First-principles data

Within DFT-r2SCAN, ScAu5 [C2/m] is found to have a σ_abs/V for a small spherical nanoparticle in water at λ = 400–700 nm of 17 μm²/μm³ and a σ_abs/V for a small spherical nanoparticle in water at λ = 700–1350 nm of 5.3 μm²/μm³.
Within r2SCAN+rVV10 with HSE06 band edges, Cmcm YGe3(021) on F-43m BeS(110) (remark: this method failed a lab check: a barrier's change between two metals on one substrate) is found to have a Schottky barrier height for electrons of 1.55 eV and a Schottky barrier height for holes of 2.53 eV.